Task: estimate the HSEsol result for orthorhombic barium carbonate (Pnma).
Answer: computed band-gap energy 6.2 eV

Q: What does r2SCAN meta-GGA give for BiNi2Sc5 (I4/mcm)?
A: The Bi 6p orbital occupancy per atom is 4.1 and the barycentre of the filled part of the Bi 6p band referenced to the Fermi energy is -3.22 eV.

Q: What does GGA-PBEsol give for Ni3FeGe4 (Pm)?
A: The shear modulus μ is 70 GPa and the E-modulus is 183 GPa.

Task: estimate the r2SCAN meta-GGA result for ZnCuSb2 (Amm2).
Answer: N(E_F) with SOC 0.30 per eV per atom

Task: estimate the GGA-PBEsol result for Al4Mn3PdY2 (P-4m2).
Answer: K_0 86 GPa

Task: estimate the r2SCAN shifted to the HSE06 gap result for LaSbS3 (Pnma).
Answer: n_∞ 3.15, electronic contribution to the dielectric constant 9.94, index of refraction n for 589 nm light 3.76, Δn (long-wavelength limit) 0.274, 589 nm birefringence 0.317 and direct absorption onset at α = 1 μm⁻¹ 1.82 eV

Task: estimate the r2SCAN meta-GGA result for ZnLa2Ge3 (Fmmm).
Answer: atomic volume 23 A^3/atom

Task: estimate the r2SCAN+rVV10 with HSE06 band edges result for MgGeP2(001) [I-42d] grown on GaAs(100) [F-43m].
Answer: E_v(film) - E_v(substrate) -0.692 eV and E_c(film) - E_c(substrate) 0.0877 eV

Q: What does r2SCAN+rVV10 give for SnSr3BaS5 (P1)?
A: The shear modulus μ is 28 GPa and the E-modulus is 69 GPa.

Q: What does r2SCAN meta-GGA give for Cu6Pd6Ca (Immm)?
A: The NN Cu–Cu separation is 2.46 Å, the minimum palladium–copper bond distance d_min is 2.56 Å and the minimum calcium–palladium bond distance d_min is 2.96 Å.

Q: What does HSE06+BSE give for Sb2SO5 (Cm) (5 GPa)?
A: The binding energy of the first direct exciton is 0.439 eV, the photon energy of the first optically allowed exciton resonance is 3.610 eV and the BSE refractive index at 589 nm is 2.469.

Task: estimate the r2SCAN+SOC result for Al3Cu2Ir (P-3m1).
Answer: N(E) within ~0.2 eV of E_F 0.257 states/eV per atom

Task: estimate the r2SCAN meta-GGA result for Cu4AgRu2 (R3m) (under biaxial strain of +0.75% in the (0001) plane).
Answer: strain along the (0001) plane normal -0.571 %

Q: What does r2SCAN+rVV10 with HSE06 band edges give for a carbon vacancy (VC) in C19H13BrO3S (P-1) (2i site, fractional coordinates 0.1, 0.12, 0.43, in equilibrium with the competing phases the host would decompose into)?
A: The ΔE_f(q = 0) with the Fermi energy at the VBM is 0.81 eV and the ΔE_f(q = -1) with the Fermi energy at the VBM is 4.26 eV.

Task: estimate the r2SCAN+D3(BJ) result for Cu2MgSiS2Se2 (Fmm2).
Answer: computed E_g (direct) 1.667 eV

Task: estimate the r2SCAN+rVV10 result for InTe (R3m).
Answer: tellurium 5p band centre (filled states only, valence band top at zero) -2.80 eV

Q: What does EAM (force field) give for the (001) surface of Ni (Fm-3m) (12.1 Å film)?
A: The surface energy γ is 1.8 J m⁻².
As measured, Ni (Fm-3m) has a mean surface energy of 2.28 J/m².

Task: estimate the HSE06 hybrid DFT result for MgAuCsTe2 (Cmme).
Answer: atomic volume 37 A^3/atom

Q: What does MACE-MPA-0 (machine-learned potential) give for Zn4Ru (I4/m)?
A: The minimum optical phonon frequency ω_min at the Γ point (imaginary modes negative) is 95.83 cm^-1.

Task: estimate the r2SCAN with HSE06 band edges result for the Sb/CdSe(0001) contact (remark: this method failed a lab check: a barrier's change between two contacts on one III–V crystal; this method failed a lab check: a barrier's change between two nitrides or other such compounds on Si or Ge).
Answer: n-SBH -0.570 eV and p-SBH 1.98 eV

Q: What does r2SCAN+rVV10 give for CuPd(110) on HfO2(−111) (baddeleyite structure)?
A: The interface spacing is 1.56 Å.

Task: estimate the r2SCAN meta-GGA result for ThCF (C2/m).
Answer: elastic constant C44 63.9 GPa, elastic constant C55 41.8 GPa, elastic constant C66 61.1 GPa, elastic constant C15 22.2 GPa, elastic constant C25 17.0 GPa and elastic constant C35 13.2 GPa

Q: What does r2SCAN meta-GGA give for PtNiCuS4 (Imma)?
A: The Cu 3d orbital occupancy per atom is 9.6, the barycentre of the filled part of the Cu 3d band referenced to the Fermi energy is -2.51 eV, the Ni 3d orbital occupancy per atom is 8.5, the barycentre of the filled part of the Ni 3d band referenced to the Fermi energy is -2.81 eV, the Pt 5d orbital occupancy per atom is 8.2 and the barycentre of the filled part of the Pt 5d band referenced to the Fermi energy is -4.65 eV.

Task: estimate the r2SCAN+rVV10 with HSE06 band edges result for interstitial Te in ZnAl2Te4 (I-4) (in the growth that favours it most).
Answer: ΔE_f(q = +4) with the Fermi energy at the VBM 2.09 eV, ΔE_f(q = +3) with the Fermi energy at the VBM 1.50 eV and ΔE_f(q = -1) with the Fermi energy at the VBM 4.67 eV

Task: estimate the r2SCAN meta-GGA result for PtPd2Co (P4/mmm).
Answer: N_3d(E_F) of Co in states/(eV·Co atom) 1.33, N_4d(E_F) of Pd in states/(eV·Pd atom) 0.52 and N_5d(E_F) of Pt in states/(eV·Pt atom) 0.81

Task: estimate the r2SCAN+U result for Rb5UF9 (Cmc21).
Answer: magnetisation μ_0M 0.079 T

Q: What does r2SCAN meta-GGA give for Mg2(SeO3)F2 (Pnma) (at 300 K)?
A: The median mean free path of heat carriers is 34 nm, the median group velocity of heat-carrying phonons is 3.2 km s⁻¹ and the median relaxation time τ of the heat carriers is 8.7 ps.

Task: estimate the r2SCAN meta-GGA result for InCu2Se2S (Cc).
Answer: density of electronic states at ε_F 0.48 per eV per atom

Task: estimate the r2SCAN meta-GGA result for Ga4CuPdY2 (Amm2).
Answer: plasma energy ħω_p 3.3 eV, square root of the mean-square Fermi velocity 0.52 ×10⁶ m/s, logarithmic average phonon frequency ω_log 15 meV, root-mean-square phonon energy ħω_2 weighted by electron–phonon coupling 17 meV, λ⟨(ħω)²⟩ 83 meV² and phonon energy ħω where cumulative λ(ω) reaches λ/2 15 meV

Task: estimate the r2SCAN+rVV10 result for KZC (Pnma).
Answer: mean atoms-in-molecules (AIM) charge on K 0.88 e, mean atoms-in-molecules (AIM) charge on Zn 1.15 e and mean atoms-in-molecules (AIM) charge on Cl -0.73 e

Q: What does r2SCAN meta-GGA give for the (010) surface of Co6Ga5Al (Cmmm) (18.1 Å film)?
A: The N(E) within ~0.2 eV of E_F is 0.508 states/eV per atom.

Task: estimate the r2SCAN meta-GGA result for L10 RhTi(101) surface (outermost layer RhTi, subsurface RhTi).
Answer: scalar surface stress ½ Tr f (positive if tensile) 2.6 N/m